| Formula | Symmetry | Functional | Unit cell volume [Å³] | Number of atoms in the cell |
|---|---|---|---|---|
| Sc12Hf11WN24 | P-3m1 | r2SCAN | 546.2 | 48 |